Simulation summary

At the r2SCAN+U+rVV10 level, Co2AgCsBr6 (C2/c, no. 15) shows a distance between the nearest cobalt and bromine atoms of 2.37 Å, a distance between the nearest silver and bromine atoms of 2.84 Å and a distance between the nearest cesium and bromine atoms of 3.53 Å. At the r2SCAN+rVV10 level, CO (carbon monoxide) (F-43m, no. 216) shows a volume of 10.1 Å³ per atom. At the DFT (r2SCAN) level, AuSc2Ge2 (P4/mbm, no. 127) shows a 4p-projected electron count per Ge site in the occupied bands of 3.2 and a centre of gravity of the occupied Ge 4p states with respect to the Fermi energy of -3.47 eV. At the r2SCAN+rVV10 level, cubic HoHg(100) on top of tetragonal Sr3SiO5(101) shows a minimum atom–atom distance between film and substrate of 2.06 Å and an interface dipole potential of 1.66 eV. According to DFT (r2SCAN), Fe2NiGaN (P4/mmm) has an electronic density of states at the Fermi level N(E_F) of 0.19 per eV per atom. According to DFT (r2SCAN), AgPdB2F8 (C2/m, no. 12) has a formation energy per atom of -2.36 eV per atom. According to r2SCAN+U, MoLaO4 (I4_1/a, no. 88) has a valence band effective density of states N_v at 300 K of 3.5e+20 cm^-3, an energy separation to the next valence band of the same spin of 0.01 eV and a depth of the opposite-spin valence-band top below the VBM of 2.55 eV. According to rev-vdW-DF2, Sb2AsS2 (C2/m, no. 12) has a theoretical density of 5.20 g/cm3, a signed distance to the hull of all other phases (positive above) of -1 meV/atom and a density of states at the Fermi level of 0.00 per eV per atom. Measurements on it find a density of 5.21 g/cm³ (pääkkönenite, calculated from X-ray cell). According to r2SCAN+rVV10, MoIn3Al8Sb12 (P1) has a calculated energy gap of 0.00 eV. At the DFT (r2SCAN) level, GaPdAu2 (P4/mmm, no. 123) shows a product of resistivity and electron mean free path along the least favourable axis of 10.7 ×10⁻¹⁶ Ω m². At the r2SCAN+rVV10 level, Mg4Te3Se (P-4m2) shows a volume of 31.4 Å³ per atom. At the DFT (r2SCAN) level, PtNi2Co5 (Pmmn, no. 59) shows an electric field gradient (EFG) V_zz at nickel nuclei of 0.91 ×10²¹ V/m², an electric field gradient asymmetry η at the nickel nucleus of 0.60, an abs(C_Q) for Ni of 3.55 MHz and a highest NQR transition frequency for Ni of 1.88 MHz. According to r2SCAN with spin–orbit coupling, CuRhO2 (P63/mmc) (remark: The undoped crystal's own electrons and holes change the coefficient by 10 μV/K or more up to 10¹⁹ per cm³ at 900 K, and the second set's often at heavier doping and lower temperature too. Those values, of which some even have their sign reversed, hang on the gap, and on giving electrons and holes the same relaxation time. r2SCAN usually makes a gap too narrow. HSE06 gives these bands a gap of 2.25 eV) has a Seebeck coefficient S_a of the undoped material at 600 K of -424 uV/K, a Seebeck coefficient S_a of the undoped material at 900 K of -308 uV/K, an intrinsic c-axis thermopower at 600 K of -883 uV/K and an intrinsic c-axis thermopower at 900 K of -632 uV/K. At the MACE-MPA-0 (machine-learned potential) level, Zn2SrBaO2S2 (P3m1, no. 156) shows a formation energy per atom of -1.86 eV per atom. According to r2SCAN+rVV10, P-43m Cu3TaSe4(110) on I-42d ZnGeAs2(110) has a minimum atom–atom distance between film and substrate of 2.28 Å. According to DFT (r2SCAN), a (0001)-oriented surface of D019 Co3W (top layer Co3W, then Co3W) has a W surface-atom displacement along the outward normal, referenced to the slab center of -0.14 Å and a Co surface-atom displacement along the outward normal, referenced to the slab center of -0.01 Å.